{"formula": "Ca7Pt4Sn13", "sg": "P4/m", "xc": "r²SCAN", "enthalpy of formation [eV/atom]": -0.69}
{"formula": "Ce4O4Br3Cl", "sg": "Amm2", "xc": "r2SCAN+rVV10", "enthalpy of formation [eV/atom]": -3.28}
{"formula": "MnBSn", "sg": "P2_1/m", "xc": "GGA-PBEsol", "enthalpy of formation [eV/atom]": 0.20}
{"formula": "CsGdO2", "sg": "P6_3/mmc", "xc": "r²SCAN", "enthalpy of formation [eV/atom]": -2.85}
{"formula": "HfGeW2Si2", "sg": "Amm2", "xc": "HSE06", "enthalpy of formation [eV/atom]": 0.09}
{"formula": "Rh8Ge", "sg": "I4/mmm", "xc": "r2SCAN+rVV10", "enthalpy of formation [eV/atom]": -0.06}
{"formula": "Hf4FeZn3", "sg": "P4/mmm", "case": "magnetic ordering: ferromagnetic", "xc": "LDA", "remark": "doubtful: it includes the strain energy of another functional's geometry", "enthalpy of formation [eV/atom]": -0.26}
{"formula": "Zr3NbN3", "sg": "Cmcm", "xc": "r2SCAN+SOC", "enthalpy of formation [eV/atom]": -1.60}
{"formula": "Cu4SnPbSe6", "sg": "Cm", "xc": "LDA", "remark": "doubtful: it includes the strain energy of another functional's geometry", "enthalpy of formation [eV/atom]": -0.21}
{"formula": "Na2HgTe2", "sg": "I4/mmm", "xc": "HSE06", "enthalpy of formation [eV/atom]": -0.70}
{"formula": "Th5Ge4As", "sg": "I4/m", "xc": "r²SCAN", "enthalpy of formation [eV/atom]": -1.07}
{"formula": "AuAg4", "sg": "I4/mmm", "xc": "r2SCAN+SOC", "remark": "doubtful: it includes the strain energy of another functional's geometry", "enthalpy of formation [eV/atom]": -0.03}
{"formula": "SiTeSe", "sg": "P2_1/c", "xc": "r2SCAN+rVV10", "enthalpy of formation [eV/atom]": -0.28}
{"formula": "Sc2HfN", "sg": "C2/m", "xc": "r²SCAN", "enthalpy of formation [eV/atom]": -1.09}
{"formula": "Bi2PdO4", "sg": "Pbca", "xc": "r²SCAN", "enthalpy of formation [eV/atom]": -1.09}
{"formula": "CaPtGeSi", "sg": "Cmcm", "xc": "r²SCAN", "enthalpy of formation [eV/atom]": -0.86}
{"formula": "BiMgMn2O6", "sg": "R3", "xc": "r2SCAN+U", "enthalpy of formation [eV/atom]": -1.96}
{"formula": "La2RuSi", "sg": "R3m", "xc": "GGA-PBEsol", "enthalpy of formation [eV/atom]": -0.50}
{"formula": "HfAg", "sg": "Pmma", "xc": "r2SCAN+SOC", "remark": "doubtful: it includes the strain energy of another functional's geometry", "enthalpy of formation [eV/atom]": 0.11}
{"formula": "FrBe2F5", "sg": "C2", "xc": "r²SCAN", "enthalpy of formation [eV/atom]": -3.42}
{"formula": "Tl4US4", "sg": "C2/m", "xc": "r2SCAN+rVV10", "enthalpy of formation [eV/atom]": -0.94}
{"formula": "ZrPdSb", "sg": "Pnma", "xc": "r²SCAN", "enthalpy of formation [eV/atom]": -0.80}
{"formula": "MgMoF5", "sg": "C2/c", "xc": "r2SCAN+U", "enthalpy of formation [eV/atom]": -3.18}
{"formula": "Pt7InB2", "sg": "C222", "xc": "r²SCAN", "enthalpy of formation [eV/atom]": -0.36}
{"formula": "MoRuCoSi3", "sg": "Pmm2", "xc": "r²SCAN", "enthalpy of formation [eV/atom]": -0.28}
{"formula": "La2PdN", "sg": "Cmcm", "xc": "r²SCAN", "enthalpy of formation [eV/atom]": -1.13}
{"formula": "Zr3CBi", "sg": "Cmcm", "xc": "r²SCAN", "enthalpy of formation [eV/atom]": -0.71}
{"formula": "CsDySiS4", "sg": "P2_12_12_1", "xc": "r2SCAN+rVV10", "enthalpy of formation [eV/atom]": -1.69}
{"formula": "K3As11", "sg": "Pbcn", "xc": "r2SCAN+rVV10", "enthalpy of formation [eV/atom]": -0.33}
{"formula": "CrV3Se8", "sg": "R-3m", "xc": "r2SCAN+rVV10", "enthalpy of formation [eV/atom]": -0.79}
{"formula": "LiAg3ZrSe4", "sg": "P-43m", "xc": "GGA-PBEsol", "enthalpy of formation [eV/atom]": -0.67}
{"formula": "NiPb", "sg": "P4/nmm", "xc": "r²SCAN", "enthalpy of formation [eV/atom]": 0.23}